DFT results

Mg3SnSe2Te2 (R3m)
functional: DFT-PBEsol
unit cell volume (hexagonal axes, 24 atoms): 588.4 Å³

CoCu$_2$ (P-3m1, #164)
functional: DFT-PBE
unit cell volume (Z = 1): 34.84 Å³